We ran HSE06, corrected for spin-orbit coupling on NbI5 (P-1, #2) and found that its theoretical band gap is 1.45 eV. Measurements on NbI5 (phase not stated) find a band gap of 1.0 eV. When p-type transport in Ti2ZrO6 (Cm, #8) is calculated with HSE06 with spin–orbit coupling, the Seebeck coefficient at 300 K (doping 1e+18 per cm³) is 742 μV/K, the Seebeck coefficient at 300 K (doping 1e+19 per cm³) is 545 μV/K, the Seebeck coefficient at 300 K (doping 1e+20 per cm³) is 355 μV/K and the Seebeck coefficient at 300 K (doping 1e+21 per cm³) is 188 μV/K. When CdCuAgSiSe4 (I-4, #82) is calculated with HSE06 with spin–orbit coupling, the undoped Seebeck coefficient with scattering by density of states (900 K) is -730 μV/K. When CoNaF4 (P21/c, #14) is calculated with r2SCAN+U shifted to the HSE06 gap, the onset of direct absorption at 1 per μm is 4.44 eV, the theoretical onset above band gap is 0.01 eV, the onset of direct absorption at 10 per μm is 4.50 eV, the direct absorption at 589 nm is 0.00 per μm and the efficiency of an ideal solar cell 0.5 μm thick by direct absorption is 0.0 %. When AlZnPdIr (P4mm, #99) is calculated with r²SCAN, the interband ε2 (3 eV) is 9.7 and the interband ε2 (5 eV) is 6.6. When SnSrAs (P4/nmm, #129) is calculated with r2SCAN+rVV10, the mean Bader basin volume (Sr) is 19.8 Å³, the mean Bader basin volume (Sn) is 31.5 Å³ and the mean Bader basin volume (As) is 38.0 Å³. We ran r2SCAN+U on the random-alloy phase of BaCr0.75Co0.25P2O7 (P-1, #2) and found that its volume is 13.2 Å³ per atom. We ran HSE06 with r2SCAN's spin-orbit shift on CdCl2 on MoS2 and found that its theoretical lower sheet's gap is 2.07 eV and its theoretical upper sheet's gap is 5.39 eV. We ran HSE on CoAgRbCl6 (C2, #5) and found that its theoretical band gap is 1.37 eV. When TaFePb2O6 (P4/mmm, #123) (-2.4% isotropic strain within the (110) plane) is calculated with PBEsol+DMFT (remark: not the ground state), the largest lasting moment of a d shell in the paramagnet is 4.634 μB and the largest instantaneous moment of a d shell is 4.667 μB. When a magnesium-site vacancy in MgP2 (P43212, #96) is calculated with r2SCAN with HSE06 band edges (remark: further charges may be stable), the unpaired electrons (charge +1) is 1, the unpaired electrons (charge -1) is 1 and the unpaired electrons (charge -2) is 0.00. We ran r²SCAN on Mn6ZrSi6 (P6/mmm, #191) and found that its net moment is 0.00 μB per atom.